DFT results

- monoclinic CaTi2F10 in P21/m: PBE0 cell volume V (26 atoms) 411.3 Å³
- monoclinic AuSbBr4 in C2/c: r2SCAN+rVV10 volume of the unit cell 872.6 Å³, number of atoms in the cell 24
- orthorhombic In2AlBP4 in Amm2: GFN1-xTB (tight binding) conventional cell volume (16 atoms) 341.7 Å³
- tetragonal RuMo2Pd in P4/mmm: PBEsol unit cell volume (Z = 1) 59.96 Å³
- tetragonal Ti2MoAl in P4/mmm: PET-OMat-S (machine-learned potential) unit-cell volume (Z = 1) 64.82 Å³
- tetragonal ordered ZnGe0.5Si0.5Sb2 in I-42m: PET-OMat-S (machine-learned potential) cell volume 464.1 Å³, number of atoms in the cell 16
- cubic CdSn3O4 in Pm-3m: PBEsol unit cell volume 121.9 Å³, number of atoms in the cell 8
- triclinic NaLi3WO5 in P-1: r2SCAN unit cell volume 194.6 Å³, number of formula units Z 2
- hexagonal ReB4 in P63/mmc: r2SCAN0 cell volume (Z = 2) 78.70 Å³
- MgCd4S4Se in Imm2: PBEsol volume of the conventional unit cell 499.4 Å³, number of formula units Z 2
- BaZn3O4 in P3121: r2SCAN+rVV10 cell volume V (Z = 3) 330.5 Å³
- MgHe2TiF6 in Fm-3m: r2SCAN+D3(BJ) conventional cell volume (40 atoms) 455.5 Å³
- FePtNi in P3m1: EAM (force field) conventional cell volume (3 atoms) 36.40 Å³
- L12 Pt3Cd: MACE-MPA-0 (machine-learned potential) unit cell volume (Z = 1) 65.89 Å³
- orthorhombic Sc2Hf2BiAs in Imma: PET-OMAD-S (machine-learned potential) unit cell volume 514.7 Å³, number of atoms in the cell 24
- tetragonal RuIn3 in P42/mnm: PBEsol volume of the conventional unit cell (Z = 4) 351.4 Å³
- hexagonal Hf5BAs3 in P63/mcm: r2SCAN cell volume 303.8 Å³, number of atoms in the cell 18
- monoclinic ordered Zn0.125Cd0.375Hg0.5Te in Cm: Stillinger-Weber (force field) volume of the unit cell 1059 Å³, number of atoms in the cell 32
- monoclinic TaPO in P21/c: MACE-MPA-0 (machine-learned potential) volume of the conventional unit cell (12 atoms) 172.8 Å³
- rhombohedral Li7PuO6 in R3: r2SCAN volume of the conventional unit cell (hexagonal axes, 42 atoms) 420.4 Å³
- trigonal Fe2Pt in P-3m1: HSE06 unit-cell volume 83.40 Å³, number of atoms in the cell 6, volume per atom 13.90 Å³
- tetragonal Hf3ZrCN2 in I4mm: PBEsol volume of the conventional unit cell (Z = 2) 188.2 Å³, volume per atom 13.44 Å³
- orthorhombic PbZrO3 in Amm2: SevenNet-0 (machine-learned potential) conventional cell volume 152.3 Å³, number of formula units Z 2
- Rb2KBiF6 in Fm-3m: r2SCAN cell volume V 853.6 Å³, number of formula units Z 4